First-principles data

Hf6NiSb2 (P-62m) by r2SCAN → volume-normalised absorption cross-section of a small spherical particle in water over 400–700 nm 15 μm²/μm³, volume-normalised absorption cross-section of a small spherical particle in water over 700–1350 nm 4.5 μm²/μm³
Fe9Co7 (Pm-3m), B in an interstitial position by r2SCAN → binding energy of an extra boron atom to the host lattice -1.91 eV, excess volume of the cell with one added B atom over the pristine cell 9.2 Å³, change in total magnetization of the cell upon insertion of one B atom -0.38 μB